Simulation summary

Ag2MgGaF7 weberite, neutral fluorine vacancy (V_F), site 8h at 0 0.09 0.28, F-rich; r2SCAN; formation energy: 4.24 eV
La3Rh2In3 [P-1], neutral La vacancy (14-fold site), 32-atom cell, from the pure elements; vdW-DF2 (remark: doubtful: it includes the strain energy of another functional's geometry); formation energy: 1.04 eV
intermetallic Ag3Cu2Al5 [Cm], neutral aluminum vacancy (V_Al) (next to 4 Ag, 6 Al and 2 Cu), 30-atom cell, from the pure elements; HSE06 (remark: doubtful: it includes the strain energy of another functional's geometry); formation energy: 0.18 eV
gadolinium yttrium oxide GdY7O12 [I212121], neutral yttrium vacancy (V_Y), site 4a at 0.78 0 0.25, Y-rich; r2SCAN; formation energy: 13.78 eV